First-principles data

optB86b-vdW predicts that rhombohedral La3Sb5Te12 (R3m) has a magnetic moment of 0.00 μB per formula unit. PBEsol+SOC gives cubic WNi7 (Fm-3m) (remark: another spin order may be lower) a magnetic moment per formula unit of 0.55 μB. DFT (r2SCAN) gives tetragonal SmNi2Si2 (I4/mmm) (remark: other calculations of this phase find no net moment) a total magnetic moment per formula unit of 6.03 μB. DFT (PBEsol) gives tetragonal FeNi6 (I4/mmm) (remark: another spin order may be lower) a magnetic moment of 6.14 μB/formula unit. DFT (r2SCAN) gives hexagonal CoBe3 (P63/mmc) a magnetic moment per formula unit of 0.00 μB. r2SCAN+U gives 4H-SrMnO3 a magnetic moment per formula unit of 0.00 μB. DFT (r2SCAN) gives 2H delafossite CuCrO2 (remark: other calculations of this phase find no net moment) a M_tot of 3.0 μB per formula unit. hybrid DFT (HSE06) gives BaFe2Si2N (I4/mmm) (remark: another spin order may be lower) a M_tot of 5.09 μB per formula unit. DFT (r2SCAN) predicts that SrSnO (P3m1) has a magnetic moment of 0.00 μB per formula unit. rev-vdW-DF2 predicts that trigonal Re2S3Se (P3m1) has a total spin moment of 0.19 μB per formula unit. r2SCAN+rVV10 gives triclinic Co2PoI5 (P1) a magnetic moment per formula unit of 0.00 μB. DFT (r2SCAN) gives Hg2MoO3(SeO3) (Pbcm) a net moment per formula unit of 0.00 μB. DFT (r2SCAN) predicts that orthorhombic Sr4Zn3Ge (Pmm2) has a magnetic moment per formula unit of 0.00 μB. r2SCANh gives monoclinic ThSn2O6 (C2/m) a net moment of 0.00 μB/formula unit. DFT (r2SCAN) gives orthorhombic SnS2 (Fdd2) a total magnetic moment per formula unit of 0.00 μB. DFT (r2SCAN) gives orthorhombic LiSi2As3 (Cmc21) a M_tot of 0.00 μB per formula unit. r2SCAN+U gives doubly ordered perovskite NaYNiWO6 a total spin moment of 0.00 μB per formula unit. DFT (r2SCAN) predicts that tetragonal Ta4O5 (P42/nmc) has a total magnetic moment of 0.00 μB per formula unit. vdW-DF-cx predicts that monoclinic TaMnTe4 (P2/m) has a total magnetic moment of 3.72 μB/formula unit. r2SCAN+rVV10 gives Ag3Au2In5Se10 (P1) a magnetic moment of 0.00 μB/formula unit. hybrid DFT (HSE06) gives Sr2Bi3O6 (Imm2) a total spin moment of 0.00 μB per formula unit. DFT (PBEsol) predicts that orthorhombic EuMgBi2 (Fmmm) (remark: another spin order may be lower) has a total spin moment of 6.83 μB/formula unit. LAK gives Ag2ZnCl4 (Fd-3m) a M_tot of 0.00 μB per formula unit. r2SCAN+rVV10 gives monoclinic Sr6As2PS (P21/c) a total magnetic moment per formula unit of 0.99 μB.